We ran r²SCAN on NaAgIrF6 (space group P-31c, no. 163) and found that its effective density of states in the valence band at 300 K is 6e+19 cm^-3, its VB1–VB2 splitting in the spin channel of the VBM is 0.14 eV and its separation of the valence-band edges of the two spin channels is 0.18 eV.
When TaRuAs (space group P-6m2, no. 187) is calculated with r²SCAN, the unscreened intraband plasma energy is 3.68 eV, the smallest eigenvalue of the unscreened plasma frequency tensor is 3.59 eV, the first (lowest) plasmon energy is 23.02 eV, the solar absorptance αs (opaque) is 44 %, the T_lum (film thickness 10 nm) is 15 % and the hyperbolic spectral bandwidth Δ(ħω) is 0.00 eV.
When Fm-3m Na2Se(111) on P-3m1 SrMg2Bi2(0001) is calculated with r²SCAN+rVV10, the work of separation is 0.898 J m⁻², the d_min (film–substrate) is 2.68 Å and the interface dipole potential is -1.58 eV.
When AuRhSe2 (space group R-3m, no. 166) is calculated with r²SCAN, the average electron effective mass is 0.30 m_0.
We ran r²SCAN on HfPdAl (space group Pnma) and found that its CIE L* is 76, its a* (CIELAB colour) is 4, its b* is 3 and its C* (CIELAB color) is 5.
When Sc3N2S (space group P-3m1) is calculated with r²SCAN, the abs. cross section per particle volume (small sphere in water, 400–700 nm) is 12 μm²/μm³ and the abs. cross section per particle volume (small sphere in water, 700–1350 nm) is 19 μm²/μm³.
When Th2N2S (space group P-3m1, no. 164) is calculated with r²SCAN, the average Bader volume per Th atom is 19.7 Å3, the average Bader volume per N atom is 15.4 Å3 and the average Bader volume per S atom is 27.1 Å3.
We ran r²SCAN on YbNb3O6 (space group P6_322, no. 182) and found that its theoretical bandgap energy is 0.00 eV.
When FeTa2S6 (space group P1, no. 1) is calculated with r²SCAN+U, the bulk modulus K is 29 GPa.
When Ba2PtCu6Ga (space group R-3m, no. 166) is calculated with r²SCAN, the average Bader charge of Ba is 1.28 e, the average Bader charge of Pt is -1.08 e, the average Bader charge of Cu is -0.22 e and the average Bader charge of Ga is -0.18 e.
When Fe3As (space group Pm-3m, no. 221) is calculated with optB88-vdW, the average volume per atom is 12.5 A^3/atom.
When BaSrTe2 (space group R-3m) is calculated with PBEsol+D3 (remark: without LO-TO splitting), the highest optical phonon frequency at Γ is 140 cm-1.